DFT results

Formula & System & experimental value & Functional & Remark & Result \\
\hline
alpha-cristobalite silica & +2% uniaxial strain along [001] & unstrained SiO2 (low-cristobalite, P41212): refractive index 1.487 (at 589 nm, 298 K, synthetic, mean index, white light, immersion); unstrained SiO2 (α-quartz, P3121): exciton binding energy 0.6 eV (single crystal, approximate, absorption edge minus first exciton peak) & HSE06+BSE & - & binding energy of the lowest direct exciton 1.281 eV; refractive index at 589 nm with excitons 1.518 \\
amorphous ZrO2 with a ReY overlayer & - & - & r2SCAN with HSE06 band edges & a learned potential made the glass; doubtful & hole barrier 4.382 eV \\